DFT results

formula	symmetry	case	method	remark	result
Zr2InGa2	P4/mbm	-	r2SCAN meta-GGA	-	states at the Fermi level per eV per atom of its element (Zr 4d) 0.64; states at the Fermi level per eV per atom of its element (In 5s) 0.027; states at the Fermi level per eV per atom of its element (In 5p) 0.084; states at the Fermi level per eV per atom of its element (Ga 4s) 0.004; states at the Fermi level per eV per atom of its element (Ga 4p) 0.089
Nb2CuAl3	R-3m	-	DFT (PBEsol)	-	calculated gap between filled and empty levels 0.000 eV
FeCo$_3$Ga$_2$	P-3m1	-	r2SCAN meta-GGA	-	energy of formation -0.22 eV per atom
ZnO	P6$_3$mc	positive charge carriers (holes)	r2SCAN+SOC	The undoped crystal's own electrons and holes change the coefficient by 10 μV/K or more up to 10¹⁸ per cm³ at 900 K, and the second set's often at heavier doping and lower temperature too. Those values hang on the gap, and on giving electrons and holes the same relaxation time. r2SCAN usually makes a gap too narrow	Seebeck coefficient at 600 K (doping 1e+18 per cm³) 741 μV/K; Seebeck coefficient at 600 K (doping 1e+19 per cm³) 543 μV/K; Seebeck coefficient at 600 K (doping 1e+20 per cm³) 347 μV/K; Seebeck coefficient at 600 K (doping 1e+21 per cm³) 166 μV/K